## monoclinic NbWGe2Si2 (Cm)
DFT-PBEsol results
unit cell volume: 175.8 Å³
number of formula units Z: 2
volume per atom: 14.65 Å³

## hexagonal MnSe (P6_3mc)
CHGNet 0.3.0 (machine-learned potential) results
remark: not the ground state
unit cell volume (4 atoms): 105.8 Å³

## monoclinic CoFeP4O12 (C2/c)
r2SCAN+U results
unit cell volume (Z = 4): 867.6 Å³
volume per atom: 12.05 Å³

## BaCaSi4 (P2/m)
DFT-PBEsol results
unit cell volume: 137.9 Å³
number of formula units Z: 1

## hexagonal TiO2 (P6_222)
PET-OMAD-S (machine-learned potential) results
unit cell volume (Z = 3): 176.4 Å³

## rhombohedral Ca3Ag8Bi (R3m)
DFT-r2SCAN results
unit cell volume (hexagonal axes): 783.0 Å³
number of atoms in the cell: 36

## tetragonal Al4Sn2TeS (I-4)
OFR2 results
unit cell volume: 433.1 Å³
number of formula units Z: 2

## YMg5Ni (Cmcm)
DFT-r2SCAN results
unit cell volume (Z = 4): 597.0 Å³

## monoclinic KMnHS (Cc)
r2SCAN+rVV10 results
unit cell volume (Z = 4): 322.1 Å³
volume per atom: 20.13 Å³

## hexagonal LiO (P-62m)
DFT-r2SCAN results
unit cell volume (12 atoms): 96.25 Å³

## monoclinic Cs3Au2I (C2/c)
DFT-HSE06 results
unit cell volume: 1317 Å³
number of formula units Z: 4

## tetragonal Li2Au5Cd (I4/mmm)
DFT-r2SCAN results
unit cell volume (Z = 2): 267.5 Å³
volume per atom: 16.72 Å³